Simulation summary

MnAu6Al in I4/mmm by r²SCAN => Js 0.36 T, spin polarization at EF -3 %
V3B2 in P4/mbm, at 300 K by r²SCAN (remark: metallic, and in good metals electrons carry most of the heat; the lattice part leaves out scattering by electrons, so may be too high) => electronic thermal conductivity LσT at room temperature (Wiedemann–Franz) 75 W/(m·K), κ_lat (a axis) 120 W/(m·K), lattice thermal conductivity along [010] 120 W/(m·K), lattice thermal conductivity along [001] 130 W/(m·K)
CuPt-ordered Ga0.5Al0.5As, Al vacancy defect (Vac_Al) by r2SCAN with HSE06 band edges (remark: further charges may be stable) => (+/−) thermodynamic transition level above the valence band edge 0.52 eV, (+/−) thermodynamic transition level below the conduction band edge 1.19 eV, (−/2−) thermodynamic transition level above the valence band edge 0.86 eV, (−/2−) thermodynamic transition level below the conduction band edge 0.85 eV, (2−/3−) thermodynamic transition level above the valence band edge 0.95 eV, (2−/3−) thermodynamic transition level below the conduction band edge 0.77 eV
Mg2Pd3Si in Cmmm by r²SCAN => CIELAB lightness 79, CIELAB a* 7, b* coordinate in CIELAB colour space 22, C* value in CIELAB color space 23
Zr4RuZn3 in P4/mmm by r²SCAN => unscreened plasma frequency 2.20 eV, √⟨v_F²⟩ 3.47 ×10⁵ m/s, ρ0λ product 36.8 ×10⁻¹⁶ Ω m²
BaIn2Sb4 in Pnma by HSE => calculated lowest direct bandgap 0.66 eV, bandgap calculated with spin–orbit coupling (SOC) 0.49 eV, calculated smallest direct gap including spin–orbit coupling (SOC) 0.55 eV [experiment: band gap 0.1 eV (approximate)]
MnRu3 in Pmmn by r²SCAN => highest spin moment in any atom-centred sphere 3.21 μ_B
1T-PtSe2 in P-3m1, Zr substituting for Pt, 1 in 9 by rev-vdW-DF2 => density of states within about 0.4 eV of the Fermi energy 0.260 states/eV per atom